cubic Rh₂FeSc (Fm3̄m, no. 225) was studied in r2SCAN meta-GGA, where its imaginary part of the interband dielectric function at 0.5 eV equals 44, its imaginary part of the interband dielectric function at 0.75 eV equals 41, its imaginary part of the interband dielectric function at 1 eV equals 34, its imaginary part of the interband dielectric function at 1.25 eV equals 33, its imaginary part of the interband dielectric function at 1.5 eV equals 31 and its imaginary part of the interband dielectric function at 2 eV equals 23.
Within r2SCAN meta-GGA, cubic Au₄SrTe (F4̄3m, no. 216) is found to have an imaginary part of the interband dielectric function at 3 eV of 19 and an imaginary part of the interband dielectric function at 5 eV of 6.7.
Within r2SCAN meta-GGA, VFe3 (Fm-3m) is found to have an imaginary part of the interband dielectric function at 0.5 eV of 38, an imaginary part of the interband dielectric function at 0.75 eV of 33, an imaginary part of the interband dielectric function at 1 eV of 27, an imaginary part of the interband dielectric function at 1.25 eV of 22, an imaginary part of the interband dielectric function at 1.5 eV of 19 and an imaginary part of the interband dielectric function at 2 eV of 22.
Within r2SCAN meta-GGA, tetragonal PtPdSr₄ (I4₁/amd, no. 141) is found to have an imaginary part of the interband dielectric function at 3 eV of 2.7 and an imaginary part of the interband dielectric function at 5 eV of 4.7.
Within r2SCAN meta-GGA, hexagonal Cu₂LaSi (P6₃/mmc, no. 194) is found to have an imaginary part of the interband dielectric function at 0.5 eV of 32, an imaginary part of the interband dielectric function at 0.75 eV of 20, an imaginary part of the interband dielectric function at 1 eV of 34, an imaginary part of the interband dielectric function at 1.25 eV of 29, an imaginary part of the interband dielectric function at 1.5 eV of 20 and an imaginary part of the interband dielectric function at 2 eV of 14.
Within r2SCAN meta-GGA, Sc2Cu3Ga (Fmmm) is found to have an imaginary part of the interband dielectric function at 0.5 eV of 87, an imaginary part of the interband dielectric function at 0.75 eV of 57, an imaginary part of the interband dielectric function at 1 eV of 32, an imaginary part of the interband dielectric function at 1.25 eV of 19, an imaginary part of the interband dielectric function at 1.5 eV of 18 and an imaginary part of the interband dielectric function at 2 eV of 11.
Sr2InPbP (P21/m) was studied in r2SCAN+rVV10, where its imaginary part of the interband dielectric function at 0.5 eV equals 0.14, its imaginary part of the interband dielectric function at 0.75 eV equals 1.1, its imaginary part of the interband dielectric function at 1 eV equals 12, its imaginary part of the interband dielectric function at 1.25 eV equals 16, its imaginary part of the interband dielectric function at 1.5 eV equals 15 and its imaginary part of the interband dielectric function at 2 eV equals 16.
Within r2SCAN meta-GGA, monoclinic Ag₂Mg₃Ca₂ (C2/m, no. 12) is found to have an imaginary part of the interband dielectric function at 3 eV of 3.5 and an imaginary part of the interband dielectric function at 5 eV of 2.5.
tetragonal Ni₅GeTe₂ (I4/mmm, no. 139) was studied in r2SCAN+rVV10, where its imaginary part of the interband dielectric function at 0.5 eV equals 36, its imaginary part of the interband dielectric function at 0.75 eV equals 41, its imaginary part of the interband dielectric function at 1 eV equals 26, its imaginary part of the interband dielectric function at 1.25 eV equals 40, its imaginary part of the interband dielectric function at 1.5 eV equals 33 and its imaginary part of the interband dielectric function at 2 eV equals 21.
triclinic IrTi₆N (P1̄, no. 2) was studied in r2SCAN meta-GGA, where its imaginary part of the interband dielectric function at 3 eV equals 17 and its imaginary part of the interband dielectric function at 5 eV equals 9.6.
L10 PdMn (P4/mmm, no. 123) was studied in r2SCAN meta-GGA, where its imaginary part of the interband dielectric function at 0.5 eV equals 1.1, its imaginary part of the interband dielectric function at 0.75 eV equals 6.4, its imaginary part of the interband dielectric function at 1 eV equals 21, its imaginary part of the interband dielectric function at 1.25 eV equals 33, its imaginary part of the interband dielectric function at 1.5 eV equals 37 and its imaginary part of the interband dielectric function at 2 eV equals 42.
Within r2SCAN meta-GGA, TiRhSn (P-62m) is found to have an imaginary part of the interband dielectric function at 3 eV of 19 and an imaginary part of the interband dielectric function at 5 eV of 7.8.
orthorhombic Zn₂Sr₂Si₃ (Cmcm, no. 63) was studied in r2SCAN meta-GGA, where its imaginary part of the interband dielectric function at 3 eV equals 20 and its imaginary part of the interband dielectric function at 5 eV equals 6.6.
cubic GaZnCuPt (F4̄3m, no. 216) was studied in r2SCAN meta-GGA, where its imaginary part of the interband dielectric function at 0.5 eV equals 51, its imaginary part of the interband dielectric function at 0.75 eV equals 18, its imaginary part of the interband dielectric function at 1 eV equals 6.9, its imaginary part of the interband dielectric function at 1.25 eV equals 3.8, its imaginary part of the interband dielectric function at 1.5 eV equals 2.7 and its imaginary part of the interband dielectric function at 2 eV equals 1.4.
tetragonal InZnAu₂Sr (I4̄m2, no. 119) was studied in r2SCAN meta-GGA, where its imaginary part of the interband dielectric function at 3 eV equals 4.9 and its imaginary part of the interband dielectric function at 5 eV equals 5.3.
Within r2SCAN meta-GGA, cubic Fe₂NbHf (Fm3̄m, no. 225) is found to have an imaginary part of the interband dielectric function at 3 eV of 20 and an imaginary part of the interband dielectric function at 5 eV of 12.
Within r2SCAN meta-GGA, hexagonal Ni₉Sc₅Si₇ (P6̄, no. 174) is found to have an imaginary part of the interband dielectric function at 3 eV of 14 and an imaginary part of the interband dielectric function at 5 eV of 7.9.
trigonal Zn₂Au₇ (P3̄m1, no. 164) was studied in r2SCAN meta-GGA, where its imaginary part of the interband dielectric function at 3 eV equals 6.7 and its imaginary part of the interband dielectric function at 5 eV equals 4.5.
Within r2SCAN meta-GGA, orthorhombic Sn₅Ca₃ (Cmcm, no. 63) is found to have an imaginary part of the interband dielectric function at 3 eV of 12 and an imaginary part of the interband dielectric function at 5 eV of 6.1.
Within r2SCAN meta-GGA, hexagonal Al₁₃Au₉Ca₄ (P6̄m2, no. 187) is found to have an imaginary part of the interband dielectric function at 3 eV of 13 and an imaginary part of the interband dielectric function at 5 eV of 5.0.
Within r2SCAN+rVV10, rhombohedral Bi₄Au₂Ni (R3̄m, no. 166) is found to have an imaginary part of the interband dielectric function at 0.5 eV of 102, an imaginary part of the interband dielectric function at 0.75 eV of 75, an imaginary part of the interband dielectric function at 1 eV of 54, an imaginary part of the interband dielectric function at 1.25 eV of 37, an imaginary part of the interband dielectric function at 1.5 eV of 33 and an imaginary part of the interband dielectric function at 2 eV of 24.
tetragonal Pt₂NiZr (I4/mmm, no. 139) was studied in r2SCAN meta-GGA, where its imaginary part of the interband dielectric function at 3 eV equals 26 and its imaginary part of the interband dielectric function at 5 eV equals 9.8.
tetragonal Zn₃Ir₄Nb (P4/mmm, no. 123) was studied in r2SCAN meta-GGA, where its imaginary part of the interband dielectric function at 3 eV equals 25 and its imaginary part of the interband dielectric function at 5 eV equals 11.
Within r2SCAN meta-GGA, MgNiCu4Zn2 (P4/mmm) is found to have an imaginary part of the interband dielectric function at 0.5 eV of 75, an imaginary part of the interband dielectric function at 0.75 eV of 29, an imaginary part of the interband dielectric function at 1 eV of 15, an imaginary part of the interband dielectric function at 1.25 eV of 12, an imaginary part of the interband dielectric function at 1.5 eV of 16 and an imaginary part of the interband dielectric function at 2 eV of 14.
Within r2SCAN meta-GGA, orthorhombic AgCu₃Y₄ (Pmmm, no. 47) is found to have an imaginary part of the interband dielectric function at 0.5 eV of 50, an imaginary part of the interband dielectric function at 0.75 eV of 49, an imaginary part of the interband dielectric function at 1 eV of 30, an imaginary part of the interband dielectric function at 1.25 eV of 13, an imaginary part of the interband dielectric function at 1.5 eV of 6.9 and an imaginary part of the interband dielectric function at 2 eV of 5.4.
Within r2SCAN meta-GGA, tetragonal GaIr₅Sc₂Si₂ (P4/mbm, no. 127) is found to have an imaginary part of the interband dielectric function at 0.5 eV of 59, an imaginary part of the interband dielectric function at 0.75 eV of 41, an imaginary part of the interband dielectric function at 1 eV of 29, an imaginary part of the interband dielectric function at 1.25 eV of 20, an imaginary part of the interband dielectric function at 1.5 eV of 14 and an imaginary part of the interband dielectric function at 2 eV of 14.
orthorhombic AlAuTb (Pnma, no. 62) was studied in r2SCAN meta-GGA, where its imaginary part of the interband dielectric function at 0.5 eV equals 52, its imaginary part of the interband dielectric function at 0.75 eV equals 35, its imaginary part of the interband dielectric function at 1 eV equals 37, its imaginary part of the interband dielectric function at 1.25 eV equals 30, its imaginary part of the interband dielectric function at 1.5 eV equals 22 and its imaginary part of the interband dielectric function at 2 eV equals 16.
tetragonal Rh₂NiCaB (P4/mmm, no. 123) was studied in r2SCAN meta-GGA, where its imaginary part of the interband dielectric function at 3 eV equals 9.7 and its imaginary part of the interband dielectric function at 5 eV equals 4.4.
Ni2Pt (Cmcm) was studied in r2SCAN meta-GGA, where its imaginary part of the interband dielectric function at 0.5 eV equals 94, its imaginary part of the interband dielectric function at 0.75 eV equals 51, its imaginary part of the interband dielectric function at 1 eV equals 43, its imaginary part of the interband dielectric function at 1.25 eV equals 39, its imaginary part of the interband dielectric function at 1.5 eV equals 35 and its imaginary part of the interband dielectric function at 2 eV equals 23.
Within r2SCAN meta-GGA, rhombohedral Ir₃CaGe₇ (R3̄c, no. 167) is found to have an imaginary part of the interband dielectric function at 0.5 eV of 25, an imaginary part of the interband dielectric function at 0.75 eV of 19, an imaginary part of the interband dielectric function at 1 eV of 14, an imaginary part of the interband dielectric function at 1.25 eV of 18, an imaginary part of the interband dielectric function at 1.5 eV of 20 and an imaginary part of the interband dielectric function at 2 eV of 20.
tetragonal Ga₁₆Cu₃Sc₄ (P4/mmm, no. 123) was studied in r2SCAN meta-GGA, where its imaginary part of the interband dielectric function at 0.5 eV equals 108, its imaginary part of the interband dielectric function at 0.75 eV equals 67, its imaginary part of the interband dielectric function at 1 eV equals 53, its imaginary part of the interband dielectric function at 1.25 eV equals 43, its imaginary part of the interband dielectric function at 1.5 eV equals 37 and its imaginary part of the interband dielectric function at 2 eV equals 33.
Within r2SCAN meta-GGA, monoclinic Sc₆As₂Se₃S (C2/m, no. 12) is found to have an imaginary part of the interband dielectric function at 0.5 eV of 29, an imaginary part of the interband dielectric function at 0.75 eV of 10, an imaginary part of the interband dielectric function at 1 eV of 14, an imaginary part of the interband dielectric function at 1.25 eV of 7.6, an imaginary part of the interband dielectric function at 1.5 eV of 4.8 and an imaginary part of the interband dielectric function at 2 eV of 4.0.